Calculated properties

Q: What does DFT-r2SCAN give for pyrochlore neodymium iridate?
A: The mean sound speed is 3.14 km/s, the Debye temperature is 401 K and the minimum lattice thermal conductivity is 1.2 W/(m K).

Q: What does DFT-HSE06 give for LaCuSn (P63mc) (on the lattice of LaAuSn)?
A: The lowest optical phonon at the zone centre (negative if imaginary) is 62.91 cm⁻¹.

Task: estimate the a hydrogen-like model (on r2SCAN+rVV10's band mass) result for interstitial Cu in Ag2CdSnSe2S2 (C2) (remark: a hydrogen-like estimate).
Answer: defect's donor level, below the conduction-band bottom 0.01 eV and defect's deepest level, from the nearer band edge 0.01 eV

Task: estimate the r2SCAN+rVV10 result for calcium lead iodide (CaPb$_{2}$I$_{6}$) (C2/m).
Answer: lowest optical phonon at the zone centre (negative if imaginary) 17.74 cm⁻¹